{"formula": "monoclinic hafnium(IV) oxide", "sg": "P21/c", "case": "N-Ti pair (N_i–Ti_Hf)", "xc": "r2SCAN meta-GGA", "remark": "a lower state of Ti_Hf–N_i(-4) may be missing; Ti_Hf–N_i can rearrange into a lower defect; N_i(-3) can rearrange into a lower defect; the host may rearrange around N_i(-3); N_i can rearrange into a lower defect", "E_b (> 0 is attractive) for (Ti_Hf-N_i) (q = -4) from Ti_Hf (q = -1) + N_i (q = -3) [eV]": -0.19}
{"formula": "monoclinic ZrO2", "sg": "P21/c", "case": "Hf on Zr's site next to N on O's site", "xc": "r2SCAN meta-GGA", "remark": "Hf_Zr–N_O(+5) may not be converged", "E_b (> 0 is attractive) for (Hf_Zr-N_O) (q = +5) from Hf_Zr (q = 0) + N_O (q = +5) [eV]": 0.09}